Simulation summary

crystal; symmetry; theory; result
TaNbGaC; P-6m2; r2SCAN meta-GGA; "interband ε_2 at 3 eV 18; interband ε_2 at 5 eV 10"
AlCoTi; P63/mmc; r2SCAN meta-GGA; "interband ε_2 at 3 eV 20; interband ε_2 at 5 eV 9.7"
Al2Cu4Sr3; C2/m; r2SCAN meta-GGA; "interband ε_2 at 3 eV 4.0; interband ε_2 at 5 eV 4.9"
Al4Pt3RuY2; P-4m2; r2SCAN meta-GGA; "interband ε_2 at 0.5 eV 82; interband ε_2 at 0.75 eV 34; interband ε_2 at 1 eV 35; interband ε_2 at 1.25 eV 25; interband ε_2 at 1.5 eV 21; interband ε_2 at 2 eV 18"
In2AgBa3; Cmmm; r2SCAN meta-GGA; "interband ε_2 at 0.5 eV 31; interband ε_2 at 0.75 eV 32; interband ε_2 at 1 eV 29; interband ε_2 at 1.25 eV 29; interband ε_2 at 1.5 eV 17; interband ε_2 at 2 eV 14"
Al4CuLaGe2; R-3m; r2SCAN meta-GGA; "interband ε_2 at 0.5 eV 21; interband ε_2 at 0.75 eV 16; interband ε_2 at 1 eV 13; interband ε_2 at 1.25 eV 17; interband ε_2 at 1.5 eV 21; interband ε_2 at 2 eV 22"
GaNi2La2; Immm; r2SCAN meta-GGA; "interband ε_2 at 0.5 eV 54; interband ε_2 at 0.75 eV 48; interband ε_2 at 1 eV 38; interband ε_2 at 1.25 eV 32; interband ε_2 at 1.5 eV 29; interband ε_2 at 2 eV 25"
Al3AuMg2; P63/mmc; r2SCAN meta-GGA; "interband ε_2 at 3 eV 16; interband ε_2 at 5 eV 3.3"
La4PSe3; I4/mmm; r2SCAN+rVV10; "interband ε_2 at 0.5 eV 10; interband ε_2 at 0.75 eV 2.3; interband ε_2 at 1 eV 1.4; interband ε_2 at 1.25 eV 0.96; interband ε_2 at 1.5 eV 0.95; interband ε_2 at 2 eV 1.5"
ScIrZnGa; F-43m; r2SCAN meta-GGA; "interband ε_2 at 0.5 eV 32; interband ε_2 at 0.75 eV 19; interband ε_2 at 1 eV 12; interband ε_2 at 1.25 eV 6.7; interband ε_2 at 1.5 eV 9.0; interband ε_2 at 2 eV 14"
Ag5CuPd2; Pbam; r2SCAN meta-GGA; "interband ε_2 at 3 eV 9.2; interband ε_2 at 5 eV 3.9"
TiNiS2; Pnma; r2SCAN meta-GGA; "interband ε_2 at 3 eV 14; interband ε_2 at 5 eV 5.4"
Au4Cu5Ta; P4/mmm; r2SCAN meta-GGA; "interband ε_2 at 0.5 eV 98; interband ε_2 at 0.75 eV 66; interband ε_2 at 1 eV 40; interband ε_2 at 1.25 eV 33; interband ε_2 at 1.5 eV 22; interband ε_2 at 2 eV 17"
Ni9Hf2As; P4/mmm; r2SCAN meta-GGA; "interband ε_2 at 3 eV 19; interband ε_2 at 5 eV 8.8"
Y3MgAu3In2; Amm2; r2SCAN meta-GGA; "interband ε_2 at 0.5 eV 26; interband ε_2 at 0.75 eV 25; interband ε_2 at 1 eV 28; interband ε_2 at 1.25 eV 35; interband ε_2 at 1.5 eV 28; interband ε_2 at 2 eV 20"
CoFeTiHf; F-43m; r2SCAN meta-GGA; "interband ε_2 at 3 eV 17; interband ε_2 at 5 eV 11"
InRhRuSc; F-43m; r2SCAN meta-GGA; "interband ε_2 at 3 eV 16; interband ε_2 at 5 eV 8.1"
PtPdSe2; P-4m2; r2SCAN meta-GGA; "interband ε_2 at 3 eV 13; interband ε_2 at 5 eV 7.4"
Bi3YLa2; Immm; r2SCAN+rVV10; "interband ε_2 at 0.5 eV 1.7; interband ε_2 at 0.75 eV 8.4; interband ε_2 at 1 eV 13; interband ε_2 at 1.25 eV 14; interband ε_2 at 1.5 eV 12; interband ε_2 at 2 eV 11"
IrTi3Zr2; R-3m; r2SCAN meta-GGA; "interband ε_2 at 3 eV 19; interband ε_2 at 5 eV 11"
MnNiRuGe; F-43m; r2SCAN meta-GGA; "interband ε_2 at 3 eV 15; interband ε_2 at 5 eV 9.6"
Au2InGa; C2/m; r2SCAN meta-GGA; "interband ε_2 at 3 eV 4.5; interband ε_2 at 5 eV 3.3"
Sc5HfPd6; Immm; r2SCAN meta-GGA; "interband ε_2 at 3 eV 4.4; interband ε_2 at 5 eV 14"
Zn2PdHf3; P4mm; r2SCAN meta-GGA; "interband ε_2 at 3 eV 17; interband ε_2 at 5 eV 8.2"